ordered AlP0.2Sb0.8 (I-4, #82) by SevenNet-0 (machine-learned potential) -> VRH shear modulus G 19.21 GPa, Hill-averaged Young's modulus 51.72 GPa, C11 78.17 GPa, C12 41.77 GPa, C13 47.09 GPa, C33 75.71 GPa